Simulation summary

We ran r2SCAN+rVV10 on NiCrI5 (Cm) and found that its volume of the conventional unit cell is 443.0 Å³ and its number of formula units Z is 2. When cadmium telluride is calculated with revTPSS, the cell volume (Z = 4) is 281.0 Å³ and the volume per atom is 35.12 Å³. We ran DFT (r2SCAN) on Ti2CuSi4 (Cmcm) and found that its cell volume (Z = 4) is 387.8 Å³. When Ge1 Ni3 Sc2 Sn1 (No. 6) is calculated with MACE-MPA-0 (machine-learned potential), the cell volume V is 224.9 Å³, the number of atoms in the cell is 14 and the volume per atom is 16.06 Å³.